Ag2Ge4As3P3 (space group P1) by DFT-r2SCAN → mean As–neighbor distance (4 nearest neighbors) 2.478 Å